molybdenum germanide (MoGe) (Pnma) by PBEsol+DMFT → electronic specific heat coefficient 1.206 mJ/(mol K²)
AuCd-type MoPt, [010]–[001] shear strain: +2.4% by PBEsol+DMFT → electronic specific heat coefficient 3.788 mJ/(mol K²)
SrCo3Ga2 intermetallic (P6/mmm), keeping the SrIr3Ga2 lattice by PBEsol+DMFT → electronic specific heat coefficient 94.62 mJ/(mol K²)
barium cobalt nickel germanide (Ba6CoNi2Ge3) (Cm) by PBEsol+DMFT → electronic specific heat coefficient 32.48 mJ/(mol K²)